Simulation summary

the Bethe-Salpeter equation (on r2SCAN's bands) run on CsPbPS₄ (space group Pnma) finished: BSE-calculated electron–hole binding energy of the lowest-lying spin-singlet exciton = 0.525 eV
PBEsol on HSE06 bands with spin–orbit coupling run on BeCdSSe (space group P3m1), -1.5% biaxial strain in the (0001) plane finished: 300 K electron mobility averaged over x, y and z = 370.5 cm²/(V s), electron mobility μ_n (avg. in strained plane, T = 300 K) = 293.5 cm²/(V s), out-of-plane electron mobility at 300 K under in-plane strain = 524.7 cm²/(V s), μ_h (300 K, directional average) = 71.67 cm²/(V s), average hole mobility in the strained plane at 300 K = 92.28 cm²/(V s), hole mobility μ_h normal to the plane of strain at 300 K = 30.45 cm²/(V s)
DFT-PBEsol run on Al₃BP₂As₂ (space group Pmm2) finished: calculated E_g (direct) = 0.541 eV
DFT (r2SCAN) run on Sn₃O₄ (tritin tetroxide) (space group P2₁/c) finished: electron effective mass m* = 0.62 mₑ
PBE plus HSE06's difference at one k-point, with HSE06 band edges run on Te–Al in 2 µm of silicon, doped to 1.2e15 cm⁻³ finished: E_t − E_v of the first level = 0.984 eV, conduction band edge minus last level energy = 0.171 eV
r2SCAN+rVV10 run on BaCu2Se2 (space group I4/mmm) finished: magnetic moment = 0.0 Bohr magnetons per atom
DFT-PBEsol run on MnPtSe₂ (space group Pmma) finished: atomic volume = 18 A^3/atom
r2SCAN+rVV10 run on Li4ZnSi2 (space group R-3m) finished: transport spin polarisation P_t (negative for minority spin) = 0.0 %, square root of the Fermi-surface average of v_F² = 7.79 10⁵ m/s, product of bulk resistivity and electron mean free path = 39.0 10⁻¹⁶ Ω m², ρλ along the best axis = 26.2 10⁻¹⁶ Ω m², largest principal value of the plasma frequency tensor = 3.86 eV, largest minus smallest principal plasma frequency = 3.38 eV